| Compound | Space group | Case | Functional | Remark | Result |
|---|---|---|---|---|---|
| Sc₄SnS₂ | Cmcm, orthorhombic | - | r²SCAN | - | bulk elastic modulus 89 GPa |
| Ga3Al2N3P2 | R3m | - | r²SCAN | - | lowest zone-center optical phonon frequency (negative if imaginary) 67.11 cm^-1 |
| cubic SrMg(110) covered by orthorhombic CrB₄(001) | - | - | r²SCAN+rVV10 | - | work of interfacial separation 2.59 J/m²; smallest cross-interface atomic separation 2.33 Å; contact potential difference 1.99 eV |
| perovskite LaRhO₃ | - | positive charge carriers (holes) | r²SCAN + spin-orbit coupling | The undoped crystal's own electrons and holes change the coefficient by 10 μV/K or more up to 10¹⁸ per cm³ at 600 K and up to 10¹⁹ at 900 K, and the second set's often at heavier doping and lower temperature too. Those values, of which some even have their sign reversed, hang on the gap, and on giving electrons and holes the same relaxation time. r2SCAN usually makes a gap too narrow. HSE06 gives these bands a gap of 2.12 eV | maximum power factor divided by relaxation time at room temperature with a Seebeck coefficient magnitude of at least 100 μV/K 7.4 ×10¹⁰ W/(m K² s) |